First-principles data

## rhombohedral Tl₂BaSe₂ (#166), temperature: 300
r2SCAN+rVV10 results
lattice thermal conductivity in its best direction at 300 K by the Boltzmann equation in r2SCAN: 1.10 W/(m K)
mean lattice thermal conductivity with one isotope of each element at 300 K by the Boltzmann equation in r2SCAN: 1.04 W/(m K)
share of the heat-carrying phonons' scattering that is by four-phonon collisions at 300 K by the Boltzmann equation in r2SCAN: 11.0 %
free path beyond which half of the heat is carried at 300 K by the Boltzmann equation in r2SCAN: 8.6 nm
lattice thermal conductivity along a at 300 K by the Boltzmann equation in r2SCAN: 1.10 W/(m K)
lattice thermal conductivity along b at 300 K by the Boltzmann equation in r2SCAN: 1.10 W/(m K)